Simulation summary

Within DFT-r2SCAN, Sc4PAsBiSb in P2/m is found to have a softest optical mode frequency at q = 0 (negative if unstable) of 80.04 cm-1.

CoK3Cs3F8 in C2/m was studied in DFT-HSE06, where its max abs(m) in Co atomic spheres equals 2.69 Bohr magnetons.

Measurements on MoGe2 (I4/mmm) find a = 3.313, c = 8.195 Å (β, X-ray diffraction) and a density of 8.91 g/cm³ (β, MoSi2 type, calculated from X-ray cell). Within DFT-r2SCAN, tetragonal molybdenum digermanide is found to have a unit-cell edge length a of 3.320 angstrom, a cell parameter along the c axis of 8.192 angstrom, a volumetric mass density of 8.872 g/cm^3, a mean nearest-neighbor separation of 2.665 angstrom, a d_min(Mo–first shell) of 2.696 angstrom and a distance from molybdenum to the furthest atom in its first coordination sphere of 2.771 angstrom.

CeZnTl in P63/mmc was studied in DFT-r2SCAN, where its 5d-projected electron count per Ce site in the occupied bands equals 2.3, its E_F-referenced center of mass of the occupied Ce 5d partial DOS equals -1.93 eV, its 4f-projected electron count per Ce site in the occupied bands equals 1.2, its E_F-referenced center of mass of the occupied Ce 4f partial DOS equals -0.44 eV, its 3d-projected electron count per Zn site in the occupied bands equals 9.9 and its E_F-referenced center of mass of the occupied Zn 3d partial DOS equals -7.35 eV.

orthorhombic potassium magnesium chloride was studied in DFT-r2SCAN, where its Pugh ratio (K/G) equals 2.00, its speed of sound (longitudinal) equals 5.01 km s⁻¹, its transverse wave speed c_T equals 2.74 km s⁻¹, its mean sound velocity v_m equals 3.06 km s⁻¹, its Debye temperature θ_D equals 315 K and its theoretical minimum κ_L equals 0.70 W/(m·K).

A (001) surface slab of CuAg4 (~11 Å thick ({103} of the parent tetragonal lattice), outermost Ag replaced by Au) was studied in HISS, where its DOS within ~0.2 eV of E_F equals 0.222 states/eV per atom.

MnBPO6H2 in P3221 was studied in r2SCAN+U, where its atomic volume equals 9.7 Å^3/atom.

GeSbP in Pm was studied in r2SCAN+rVV10, where its m_e* equals 0.36 mₑ.

Sn5Pt3Ca2 in Cmc21 was studied in DFT-r2SCAN, where its plasma frequency ω_p equals 3.30 eV, its root-mean-square Fermi velocity equals 5.99 ×10⁵ m/s, its interconnect figure of merit ρλ equals 28.3 ×10⁻¹⁶ Ω m², its smallest principal plasma frequency equals 1.85 eV, its Drude plasma energy (maximum over directions) equals 4.74 eV and its product of bulk resistivity and mean free path (ρ_0λ) along the optimal axis equals 14.3 ×10⁻¹⁶ Ω m².

Sc3CaN in Pm-3m was studied in PET-OMat-S (machine-learned potential), where its atomic volume equals 20.6 Å^3/atom.

Within DFT-r2SCAN, Al3YO6 in C2/c (T/K = 600) is found to have a κ_lat of 4.5 W/(m·K), an isotopically pure lattice thermal conductivity of 4.5 W/(m·K), a lattice thermal conductivity at a grain size of 100 nm of 3.8 W/(m·K), a lattice contribution to the thermal diffusivity of 1.3 mm²/s, a C_V of 3.46 MJ/(m³ K) and a heat-capacity-weighted phonon–phonon linewidth in per cent of frequency of 3.3.

lanthana in R-3c was studied in DFT-r2SCAN, where its maximum polar-mode LO frequency ω_LO equals 546 cm-1.

Within rVV10, HgSnSe2 in P63mc is found to have an E_f of -0.15 eV/atom.

In the lab, CdS (P63mc) shows a thermal conductivity of 0.2 W/(cm K) (300 K). Within r2SCAN+rVV10, wurtzite cadmium sulphide (T/K = 300) is found to have a κ_lat of 11 W/(m·K), an isotopically pure lattice thermal conductivity of 11 W/(m·K), a lattice thermal conductivity at a grain size of 100 nm of 5.5 W/(m·K), a lattice contribution to the thermal diffusivity of 6.9 mm²/s, a C_V of 1.53 MJ/(m³ K) and a heat-capacity-weighted phonon–phonon linewidth in per cent of frequency of 0.90.

Within DFT-r2SCAN, magnesium orthogermanate in Fd-3m is found to have a fixed-lattice el-ph contribution to dE_g/dT at 300 K of -0.61 meV/K, a constant-volume zero-point band-gap renormalisation of -539 meV and a vibrational correction to the static bandgap at 300 K without lattice expansion of -623 meV.

Within r2SCAN+rVV10 shifted to the HSE06 gap, C7H10FO7PS in P-1 is found to have a zero-frequency electronic refractive index of 1.68, a high-frequency dielectric constant ε_∞ of 2.83, a refractive index at 589 nm of 1.71, a double refraction at long wavelengths of 0.206, an optical birefringence at 589 nm of 0.233 and an Abbe number of 33.